DFT results

crystal  symmetry  functional  result
Sc4C2S  Cmcm, #63  DFT-r2SCAN  unit cell volume 434.3 Å³; number of formula units Z 4
PbRuO3  Pm-3m, #221  DFT-PBEsol  unit cell volume (5 atoms) 60.63 Å³
Cu3Si  P6_3/mmc, #194  r2SCAN+rVV10  volume of the unit cell (8 atoms) 92.53 Å³
Ru2NiAl3  P4/mmm, #123  r2SCAN+rVV10  volume of the conventional unit cell 76.43 Å³; number of atoms in the cell 6; volume per atom 12.74 Å³
BiIn3O6  R3  DFT-PBE  unit cell volume (hexagonal axes) 424.0 Å³; number of formula units Z 3
NbOF3  I-4  r2SCAN+rVV10  conventional cell volume 536.0 Å³; number of formula units Z 8
ScNi2Pd4  P2_1/m, #11  DFT-r2SCAN  conventional cell volume 396.8 Å³; number of formula units Z 4; volume per atom 14.17 Å³
CoRuNi4Zn2C2  I4/mmm, #139  DFT-HSE06  conventional cell volume (Z = 2) 214.0 Å³
N-phase NaNbO3  -  MACE-MPA-0 (machine-learned potential)  conventional cell volume (hexagonal axes) 378.1 Å³; number of atoms in the cell 30
AlGaMgS4  R3m  DFT (LDA)  volume of the conventional unit cell (hexagonal axes) 409.2 Å³; number of formula units Z 3
MgZnHg2SeTe3  Pm  PET-OMat-S (machine-learned potential)  cell volume 259.5 Å³; number of atoms in the cell 8
Al2GaSe3  C2/m, #12  HSE06+D3  unit cell volume 612.9 Å³; number of formula units Z 4
TaVO5  I4mm  PET-MAD-S 1.6 (machine-learned potential)  unit cell volume (14 atoms) 236.7 Å³
TaW  Cmme  r2SCAN+SOC  unit-cell volume 134.7 Å³; number of formula units Z 4
Cd2SeTe  P3m1  DFT-PBE  unit cell volume (4 atoms) 132.3 Å³
cubic perovskite RbCaF3  -  r2SCAN+rVV10  unit cell volume 86.70 Å³; number of atoms in the cell 5